Calculated properties

Formula  Symmetry  Method  Wavelength of the dip in R(λ) [nm]  Reflectance at the dip [%]
monoclinic SbP$_{2}$  No. 12  r2SCAN+rVV10  520  34